compound  symmetry  case  theory  remark  result
cubic ErNiSb(110) deposited on orthorhombic Sb₂S₃(100)  -  -  r2SCAN+rVV10  -  work per unit area to separate the interface into two free surfaces 1.39 J m-2; d_min (film–substrate) 2.16 Å; interface dipole -0.99 eV
CrPd5S  P4/mmm  -  DFT-r2SCAN  metallic, and in good metals electrons carry most of the heat  ratio of bulk to shear moduli (K/G) 3.34; speed of sound (longitudinal) 4.78 km s⁻¹; v_t 2.21 km s⁻¹; Debye sound velocity v_D 2.49 km s⁻¹; Debye temperature 299 K; κ_min 0.83 W/m-K
monoclinic vanadium telluride V₂Te₃  C2/m  -  r2SCAN+rVV10  -  elastic tensor component C44 27.4 GPa; elastic tensor component C55 33.1 GPa; elastic tensor component C66 39.1 GPa; elastic tensor component C15 23.3 GPa; elastic tensor component C25 -4.2 GPa; elastic tensor component C35 -2.3 GPa
orthorhombic cobalt selenide Co₃Se₂  Cmcm  -  PET-OMat-S (machine-learned potential)  -  E_form -0.05 eV per atom
NaPu5Cl12  C2/m  -  r2SCAN+rVV10  -  average Bader volume of Na 10.6 Å^3; average Bader volume of Pu 23.2 Å^3; average Bader volume of Cl 28.5 Å^3
hexagonal NaCe₃GeS₇  P6₃  at 300 K  DFT-r2SCAN  -  phonon frequency at 50% of cumulative κ_lat (grain size 100 nm) 44 cm⁻¹; phonon frequency at 90% of cumulative κ_lat (grain size 100 nm) 125 cm⁻¹
tetragonal lithium tantalum telluride Li₃TaTe₄  I-42m  -  DFT-HSE06  -  calculated direct gap E_g^dir 2.47 eV
monoclinic cesium silver selenide CsAg₃Se₂  C2/m  -  r2SCAN+rVV10  -  effective hole mass parallel to b 0.25 m_0; m_h* (5° from a*) 3.1 m_0; valence-band hole effective mass at an angle of 5° to c 5.8 m_0
tetragonal intermetallic SrPd₄Pt₂  I4/mmm  -  DFT-r2SCAN  -  bulk modulus K 151 GPa
SrMgNiH4  P213  -  DFT-r2SCAN  -  1D u_rms(Sr) at 0 K 0.046 Å; 1D u_rms(Mg) at 0 K 0.057 Å; 1D u_rms(Ni) at 0 K 0.045 Å; 1D u_rms(H) at 0 K 0.149 Å
triclinic titanium gold chloride TiAuCl₆  P-1  on the lattice of ZrAuCl6  rVV10  -  electronic DOS in a window of about ±0.2 eV centered on the Fermi energy 0.362 states/eV per atom; degree of spin polarisation around E_F 9.23 %; largest local spin magnetic moment μ_spin 0.311 Bohr magnetons
V4C3  Cmmm  -  DFT-r2SCAN  -  unscreened Drude plasma frequency ħω_p 3.88 eV; smallest principal Drude plasma energy ħω_p 3.07 eV; first (lowest) plasmon energy 13.00 eV; solar absorptance α_s (opaque) 42 %; luminous transmittance T_lum for a 10 nm thin film 20 %; bandwidth of hyperbolic dispersion 0.00 eV